Crystal; Space group; Case; Functional; Remark; Highest phonon wavenumber at q = 0 (without LO–TO splitting) [cm⁻¹]
Cs2BeF4; Pnma; -; r2SCAN; without LO-TO splitting; 842
AlGaSnI6; R3; under uniaxial strain of +1% in the [1-100] direction, other dimensions fixed; HSE06+D3(BJ); without LO-TO splitting; 384
WRhPtNi; I-4m2; -; PBEsol; without LO-TO splitting; 231
VMnCoNi; Pmmm; -; LDA; without LO-TO splitting; 306
AgAl2S3I; Cm; in the unit cell of AgGa2S3I; r2SCAN; without LO-TO splitting; 462
VRu2Si; P4/mmm; -; PET-MAD-S 1.6 (machine-learned potential); without LO-TO splitting; 402
VPd2Pt; P4/mmm; (100) biaxial strain, ε = -2.4%; HSE06; "doubtful: the cells may be in different spin or electronic states, so their differences needn't come from the stated change; without LO-TO splitting"; 228
HgCdSeTe; Pmn21; -; SevenNet-l3i5 (machine-learned potential); without LO-TO splitting; 165